Simulation summary

Compound, Space group, System, Functional, Result
CsCo₂PaO₆, "Cmcm, orthorhombic", -, r2SCAN+U, number of 5f electrons per protactinium atom in filled states 1.5; band center ε_5f − E_VBM of occupied Pa states -1.79 eV; number of 2p electrons per oxygen atom in filled states 4.9; band center ε_2p − E_VBM of occupied O states -2.12 eV
NiPt₃Zn, "C2/m, monoclinic", -, DFT-r2SCAN, magnetic moment on the nickel atom 0.84 Bohr magnetons
HfVGe, P4/nmm, -, DFT-r2SCAN, unsigned quadrupole coupling constant (QCC) of V 0.557 MHz; highest V NQR frequency 0.119 MHz; electric field gradient (EFG) V_zz at germanium nuclei -0.37 ×10²¹ V/m²; asymmetry parameter η of the Ge EFG tensor 0.00; unsigned quadrupole coupling constant (QCC) of Ge 1.77 MHz; highest Ge NQR frequency 0.294 MHz
Mg3MoN3, Cmcm, at 300 K, DFT-r2SCAN, 3rd-order/2nd-order force ratio in percent for thermal displacements with classical statistics 16; percent of heat-carrying phonon scattering due to four-phonon processes 5; percentage contribution of tunneling to thermal conductivity 4
Ba3CeSn2O9, P-3m1, -, DFT-r2SCAN, electric field gradient (EFG) V_zz at cerium nuclei -4.83 ×10²¹ V/m²; asymmetry parameter η of the Ce EFG tensor 0.00; electric field gradient (EFG) V_zz at tin nuclei 0.94 ×10²¹ V/m²; asymmetry parameter η of the Sn EFG tensor 0.00
C13H6HgN4OS2, C2/c, -, r2SCAN+rVV10, E_f 0.07 eV atom⁻¹
LaYSi₃, "Cmcm, orthorhombic", -, DFT-r2SCAN, reflectivity for light of wavelength 450 nm 40 %; reflectivity for light of wavelength 550 nm 51 %; reflectivity for light of wavelength 633 nm 55 %; reflectivity for light of wavelength 650 nm 56 %
LiBS₃, "Pnma, orthorhombic", -, r2SCAN shifted to the HSE06 gap, RI at 589 nm (along a) 2.33; index of refraction for b-polarized light (589 nm) 2.48; real part of the refractive index for E ∥ c at 589 nm 2.31